Calculated properties

Compound & Space group & System & Theory & Result \\
\hline
NiRh$_{3}$B$_{2}$ & C2/m & - & DFT (r2SCAN) & reflectivity for light of wavelength 450 nm 48 %; reflectivity for light of wavelength 550 nm 55 %; reflectivity for light of wavelength 633 nm 61 %; reflectivity for light of wavelength 650 nm 62 % \\
Ba2Cu(BO3)2 & C2/m & - & hybrid DFT (HSE06) & electronic dielectric constant 3.22; refractive index 1.79; optical birefringence 0.136; sub-gap reflectivity R 0.081; electronic polarisability 15.2 Å³ per formula unit \\
IrAu$_{2}$Zn$_{5}$ & I4/mmm & - & DFT (r2SCAN) & Fermi-level density of states g(E$_{F}$) in the presence of SOC 0.24 per eV per atom \\
HfPd$_{4}$Sn$_{3}$ & R$\bar{3}$m & - & DFT (r2SCAN) & average DOS within approximately ±0.2 eV of the Fermi level 0.407 states/eV per atom \\
Ca$_{2}$HfSe$_{4}$ & Pbam & - & r2SCAN+rVV10 shifted to the HSE06 gap & RI at 589 nm (along a) 2.82; refractive index n along [010] at λ = 589 nm 2.79; n$_{c}$(589 nm) 3.18 \\
LaCuAs & P63/mmc & - & DFT (r2SCAN) & partial DOS of La 5d states at E$_{F}$ per eV and La atom 1.72; partial DOS of La 4f states at E$_{F}$ per eV and La atom 0.097; partial DOS of Cu 3d states at E$_{F}$ per eV and Cu atom 0.13; partial DOS of As 4s states at E$_{F}$ per eV and As atom 0.003; partial DOS of As 4p states at E$_{F}$ per eV and As atom 0.098 \\
Au$_{2}$MnIn & Fm$\bar{3}$m & - & DFT (r2SCAN) & interband imaginary permittivity ε″ at 3 eV 8.6; interband imaginary permittivity ε″ at 5 eV 5.9 \\
MoSi2-type Zr2Pd & I4/mmm & +4.5% shear strain between [110] and [001] & hybrid DFT (HSE06) & average DOS within approximately ±0.2 eV of the Fermi level 0.525 states/eV per atom; average Fermi velocity 5.583 10⁵ m/s; strain energy E$_{s}$ 8.236 meV per atom; shear stress σ$_{s}$ 2.978 GPa \\